DFT results

tetragonal AgCuCdSiSe$_{4}$ (I-4, no. 82) by r²SCAN → magnetic moment per formula unit 0.00 μB
trigonal Mn$_{2}$W$_{7}$ (P-3m1, no. 164) by SCAN (remark: another spin order may be lower) → magnetic moment per formula unit 4.32 μB
orthorhombic Ba$_{2}$NiSn$_{6}$ (Amm2, no. 38) by r²SCAN → magnetic moment per formula unit 0.00 μB
orthorhombic Fe$_{2}$RuSn$_{3}$ (Imma, no. 74) by r²SCAN (remark: another spin order may be lower) → magnetic moment per formula unit 4.92 μB
tetragonal NaAgGaF$_{6}$ (P4$_{2}$nm, no. 102) by r²SCAN → magnetic moment per formula unit 0.00 μB
Cd2SnS4 (Imma) by r²SCAN+rVV10 → magnetic moment per formula unit 0.00 μB
TmRh3Si2 (No. 74) by r²SCAN (remark: 4f moments left out) → magnetic moment per formula unit 0.00 μB
triclinic C$_{30}$H$_{28}$CuN$_{8}$O$_{6}$S$_{2}$ (P-1, no. 2) by r²SCAN+rVV10 → magnetic moment per formula unit 1.00 μB
Mg4Cu3Bi4 (P-4m2) by r²SCAN → magnetic moment per formula unit 0.00 μB
tetragonal KPuF$_{4}$ (P4/mmm, no. 123) by r²SCAN+U → magnetic moment per formula unit 0.00 μB
tetragonal VPd$_{3}$ (I4/mmm, no. 139) by GGA-PBE (remark: other calculations of this phase find no net moment) → magnetic moment per formula unit 0.97 μB
NaGaH4 (P21/c) by r²SCAN → magnetic moment per formula unit 0.00 μB